At the r²SCAN level, tetragonal YNi2Zn4 in #136 shows an imaginary part of the interband dielectric function at 3 eV of 14 and an imaginary part of the interband dielectric function at 5 eV of 6.0.
According to r²SCAN, trigonal Ba3AgBi2O9 in #164 has an imaginary part of the interband dielectric function at 0.5 eV of 13, an imaginary part of the interband dielectric function at 0.75 eV of 21, an imaginary part of the interband dielectric function at 1 eV of 8.1, an imaginary part of the interband dielectric function at 1.25 eV of 4.1, an imaginary part of the interband dielectric function at 1.5 eV of 5.3 and an imaginary part of the interband dielectric function at 2 eV of 4.7.
At the r²SCAN level, hexagonal Mg2RuSn in #194 shows an imaginary part of the interband dielectric function at 0.5 eV of 53, an imaginary part of the interband dielectric function at 0.75 eV of 28, an imaginary part of the interband dielectric function at 1 eV of 18, an imaginary part of the interband dielectric function at 1.25 eV of 26, an imaginary part of the interband dielectric function at 1.5 eV of 12 and an imaginary part of the interband dielectric function at 2 eV of 9.8.
According to r2SCAN+rVV10, tetragonal Sr6Sb3O2 in #139 has an imaginary part of the interband dielectric function at 3 eV of 2.9 and an imaginary part of the interband dielectric function at 5 eV of 9.2.
According to r²SCAN, rhombohedral SrPd3 in #166 has an imaginary part of the interband dielectric function at 0.5 eV of 47, an imaginary part of the interband dielectric function at 0.75 eV of 34, an imaginary part of the interband dielectric function at 1 eV of 41, an imaginary part of the interband dielectric function at 1.25 eV of 32, an imaginary part of the interband dielectric function at 1.5 eV of 25 and an imaginary part of the interband dielectric function at 2 eV of 19.
At the r²SCAN level, monoclinic MnNi3 in #12 shows an imaginary part of the interband dielectric function at 3 eV of 14 and an imaginary part of the interband dielectric function at 5 eV of 7.3.
At the r²SCAN level, orthorhombic MgInGa6 in #25 shows an imaginary part of the interband dielectric function at 0.5 eV of 163, an imaginary part of the interband dielectric function at 0.75 eV of 134, an imaginary part of the interband dielectric function at 1 eV of 95, an imaginary part of the interband dielectric function at 1.25 eV of 60, an imaginary part of the interband dielectric function at 1.5 eV of 47 and an imaginary part of the interband dielectric function at 2 eV of 29.
At the r²SCAN level, La3CoIn in Pm-3m shows an imaginary part of the interband dielectric function at 0.5 eV of 48, an imaginary part of the interband dielectric function at 0.75 eV of 61, an imaginary part of the interband dielectric function at 1 eV of 26, an imaginary part of the interband dielectric function at 1.25 eV of 22, an imaginary part of the interband dielectric function at 1.5 eV of 20 and an imaginary part of the interband dielectric function at 2 eV of 17.